DFT results

| formula | space group | case | method | remark | result | observed |
|---|---|---|---|---|---|---|
| CoPt3Al4 | R3 | at 6 GPa | HSE06 hybrid DFT | - | atomic volume 13.5 Å³/atom | - |
| ScRu2 | Fd-3m | - | DFT-LDA | - | calculated band gap Eg 0.00 eV | ScRu2 (C14, P63/mmc): band gap = 0 eV (a metal, no gap) |
| Ti2Ru7 | Fmmm | - | DFT (PBEsol) | - | lowest zone-center optical phonon frequency (negative if imaginary) -74.99 cm-1 | - |
| Ca2IrSi2 | C2/m | - | r2SCAN meta-GGA | - | imaginary part of the interband dielectric function at 0.5 eV 25; imaginary part of the interband dielectric function at 0.75 eV 21; imaginary part of the interband dielectric function at 1 eV 15; imaginary part of the interband dielectric function at 1.25 eV 13; imaginary part of the interband dielectric function at 1.5 eV 12; imaginary part of the interband dielectric function at 2 eV 14 | - |
| VCrB | Pnma | - | r2SCAN meta-GGA | - | abs(CQ) for Cr 8.60 MHz; highest ν_NQR(Cr) 4.62 MHz; Vzz at the B nucleus -0.43 ×10²¹ V/m²; EFG asymmetry (B) 0.02; abs(CQ) for B 0.421 MHz; highest ν_NQR(B) 0.210 MHz | - |
| La3ZnGaSe7 | P6_3 | - | r2SCAN+rVV10 | - | abs(CQ) for Zn 43.7 MHz; highest ν_NQR(Zn) 13.1 MHz; Vzz at the Ga nucleus -0.165 ×10²¹ V/m²; EFG asymmetry (Ga) 0.00; abs(CQ) for Ga 0.681 MHz; highest ν_NQR(Ga) 0.341 MHz | - |
| Ta2WCB2 | Amm2 | - | PET-MAD-S 1.6 (machine-learned potential) | doubtful: it relaxed to a cell whose proportions differ from the given one's by over 8% | lowest zone-center optical phonon frequency (negative if imaginary) 98.00 cm-1 | - |
| NbAgIn2 | P4/mmm | - | r2SCAN meta-GGA | - | intensity reflection coefficient at 450 nm 46 %; intensity reflection coefficient at 550 nm 46 %; intensity reflection coefficient at 633 nm 45 %; intensity reflection coefficient at 650 nm 45 % | - |